Computed values

FeLu2KO6 [R-3, No. 148] / DFT (r2SCAN) (remark: another spin order may be lower) / total magnetic moment 3.0 μB per formula unit
CuAg5Br8 [I-4, No. 82] / r2SCAN+U+rVV10 / magnetic moment 1.3 μB/formula unit
CdCa2As2 [Cmc21, No. 36] / DFT (r2SCAN) / net moment 0.00 μB/formula unit
BeZn2O3 [Cmc21, No. 36] / hybrid DFT (HSE06) / total magnetic moment per formula unit 0.00 μB
K3NaNi2As4 [Pmmn] / r2SCAN+rVV10 / total spin moment 0.00 μB per formula unit
Sn2SrCl6 [P212121, No. 19] / r2SCAN+rVV10 / total magnetic moment 0.00 μB per formula unit
NbAcRa2O6 [C2/m, No. 12] / hybrid DFT (HSE06) / magnetic moment 0.00 μB per formula unit
Rh3Ru5 [Im-3m, No. 229] / AM05 (remark: another spin order may be lower) / total spin moment per formula unit 1.34 μB
Ti3ScSb4 [C2/m, No. 12] / r2SCAN+rVV10 (remark: the magnetic order is undecided) / total spin moment per formula unit 0.00 μB
Zn3BeSe4 [P-43m] / DFT-LDA / magnetic moment 0.00 μB/formula unit
CuBa2TeO6 [C2/m, No. 12] / PBE0 (remark: in its own antiferromagnetic order) / total spin moment 0.00 μB/formula unit
MnZnCa3O6 [R-3c, No. 167] / DFT (r2SCAN) / total spin moment per formula unit 0.00 μB
GaCs2F5 [P4/mmm, No. 123] / DFT (r2SCAN) / total magnetic moment per formula unit 0.00 μB
Fe7Y4Ge6 [Im-3m, No. 229] / DFT (r2SCAN) / magnetic moment 0.00 μB per formula unit
Ca3Ba2Si2N6 [P-1, No. 2] / DFT (r2SCAN) / total spin moment 0.00 μB per formula unit
AuBa3I5 [P-6m2, No. 187] / r2SCAN+rVV10 / total magnetic moment 0.00 μB/formula unit
La2CoNiO6 [R-3] / v2-sregTM / total magnetization 2.99 μB per formula unit
MoMgCa2O6 [R3, No. 146] / r2SCANh / total magnetic moment 0.00 μB per formula unit
Co2Cr2V3Nb [I4mm, No. 107] / DFT (PBEsol) (remark: another spin order may be lower) / total spin moment 1.65 μB per formula unit
VTa [Cmmm, No. 65] / DFT (r2SCAN) / net magnetic moment 0.00 μB per formula unit
CrNiO4 [Cmcm, No. 63] / DFT (r2SCAN) / total spin moment 0.00 μB/formula unit
YRe2 [P63/mmc] / DFT (PBE) / magnetic moment per formula unit 0.00 μB
RhBa [Pm-3m, No. 221] / DFT (PBE) / total magnetic moment 0.00 μB/formula unit
AlMn3C [Pm-3m, No. 221] / DFT (r2SCAN) / total spin moment per formula unit 0.00 μB
CuZnP2O7 [C2] / DFT (r2SCAN) / magnetic moment 0.00 μB/formula unit
RbFeSiO4 [Cm] / r2SCAN+U / total magnetic moment per formula unit 0.00 μB
Ni11MgH6 [P-3m1, No. 164] / DFT (PBE) / total magnetic moment 0.00 μB/formula unit
Sr3B2Cr3O12 [P-62m, No. 189] / DFT (r2SCAN) (remark: another spin order may be lower) / net moment 6.0 μB/formula unit
Co6MoAl [P4/mmm, No. 123] / DFT (PBE) (remark: another spin order may be lower) / total spin moment per formula unit 0.95 μB
Pb2AuYBa2 [P-4m2, No. 115] / DFT (PBE) / magnetic moment 0.00 μB/formula unit
PdY2Sb2 [P-4m2, No. 115] / r2SCAN+rVV10 / magnetic moment per formula unit 0.00 μB
RbPO3 [Pnma, No. 62] / r2SCAN+rVV10 / magnetic moment 0.00 μB/formula unit